Simulation summary

compound & symmetry & system & method & remark & result \\
\hline
palladium titanium silicide Pd$_2$TiSi & Cmcm, no. 63 & - & DFT (r2SCAN) & - & occupation n_4d per Pd atom 9.2; occupied Pd 4d band center relative to the Fermi level -4.11 eV; occupation n_3d per Ti atom 2.8; occupied Ti 3d band center relative to the Fermi level -1.96 eV; occupation n_3p per Si atom 3.0; occupied Si 3p band center relative to the Fermi level -4.25 eV \\
intermetallic CuAl$_3$ & P2/c, no. 13 & - & PET-OMat-S (machine-learned potential) & - & E$_{form}$ -0.05 eV atom⁻¹ \\
Bi4As3Te & Pm & - & r²SCAN+rVV10 & - & ω$_p$ 4.41 eV; rms band velocity at the Fermi level 7.55 ×10⁵ m/s; resistivity–mean free path product (ρλ) 21.2 ×10⁻¹⁶ Ω m²; ω$_p$,min 3.82 eV; max. plasma freq. 5.39 eV; resistivity × MFP along the best axis 15.3 ×10⁻¹⁶ Ω m² \\
barium manganese iridium oxide BaMnIrO$_6$ & P312, no. 149 & T = 300 K & r²SCAN+U & - & 50% thermal conductivity accumulation frequency 60 cm-1; 90% thermal conductivity accumulation frequency 170 cm-1 \\
monolayer MoSSe (S side down) on NbS2 & - & - & r²SCAN+rVV10 with HSE06 band edges & this method failed a lab check: a barrier's change between two contacts, against spectra & n-SBH 1.507 eV; p-SBH 0.44 eV \\
lanthanum rhodium platinum antimonide LaRhPtSb$_2$ & P4/nmm, no. 129 & - & DFT (r2SCAN) & - & ω$_p$ 3.11 eV; rms band velocity at the Fermi level 4.70 ×10⁵ m/s; resistivity–mean free path product (ρλ) 27.1 ×10⁻¹⁶ Ω m²; ω$_p$,min 2.53 eV; max. plasma freq. 3.37 eV; resistivity × MFP along the best axis 22.8 ×10⁻¹⁶ Ω m² \\
LiVMoO6 & Cm & - & DFT (r2SCAN) & - & density ρ 3.96 g/cm3; formation energy ΔE$_{cp}$ relative to the most competing phases 11 meV atom⁻¹; E$_{coh}$ per atom 5.53 eV atom⁻¹ \\
LaTaON$_2$ & Fmmm, no. 69 & p-type conduction & HSE06+SOC & - & max. power factor/τ (T = 300 K) 14 ×10¹⁰ W/(m K² s); max. power factor/τ (T = 600 K) 37 ×10¹⁰ W/(m K² s); max. power factor/τ (T = 900 K) 66 ×10¹⁰ W/(m K² s) \\
Cu$_2$InAlSe$_2$S$_2$ & C2, no. 5 & conduction electrons & r²SCAN+SOC & The undoped crystal's own electrons and holes change the coefficient by 10 μV/K or more up to 10¹⁸ per cm³ at 900 K, and the second set's often at heavier doping and lower temperature too. Those values hang on the gap, and on giving electrons and holes the same relaxation time. r2SCAN usually makes a gap too narrow. HSE06 gives these bands a gap of 1.71 eV & max. power factor/τ (T = 300 K) 1.5 ×10¹⁰ W/(m K² s); max. power factor/τ (T = 600 K) 4.1 ×10¹⁰ W/(m K² s); max. power factor/τ (T = 900 K) 8.1 ×10¹⁰ W/(m K² s) \\
Mg$_3$CuS$_3$Se & Cm, no. 8 & - & PET-MAD-S 1.6 (machine-learned potential) & - & cell volume per atom 22.3 Å³ per atom \\
Ag$_4$Al$_5$PS$_8$ & I$\bar{4}$m2, no. 119 & spin-restricted & r²SCAN+rVV10 & - & cell volume per atom 20.9 Å³ per atom \\
Ruddlesden-Popper Ba$_2$ZrO$_4$(001) surface & - & - & the study of adsorption in HSE06+D4 (starting from r²SCAN's structures) & - & energy of adsorption of fluorine from D4-corrected HSE06 0.742 eV \\
intermetallic MoAg$_2$Cu & I4/mmm, no. 139 & - & DFT (LDA) & - & E$_{form}$ 0.63 eV atom⁻¹ \\
Pm-3m MgAu(110) on P-6m2 WC(10-11), fit 3 & - & - & r²SCAN+rVV10 & - & work of separation 2.71 J m-2; minimum atom–atom distance between film and substrate 2.43 Å; ΔΦ (film relative to the substrate) -0.0858 eV \\
K$_3$Ta(O$_2$)$_4$ & I$\bar{4}$2m, no. 121 & - & DFT (r2SCAN) & signs depend on the cell's orientation & piezoelectric constant e$_{14}$ -0.14 C/m2; piezoelectric constant e$_{36}$ -0.69 C/m2 \\
intermetallic La$_2$PdPt$_4$Sn$_3$ & P$\bar{4}$m2, no. 115 & - & DFT (r2SCAN) & - & PDOS(E$_F$) of lanthanum 5d orbitals per eV per atom of La 0.73; PDOS(E$_F$) of lanthanum 4f orbitals per eV per atom of La 0.12; PDOS(E$_F$) of palladium 4d orbitals per eV per atom of Pd 0.35; PDOS(E$_F$) of platinum 5d orbitals per eV per atom of Pt 0.36; PDOS(E$_F$) of tin 5s orbitals per eV per atom of Sn 0.044; PDOS(E$_F$) of tin 5p orbitals per eV per atom of Sn 0.60 \\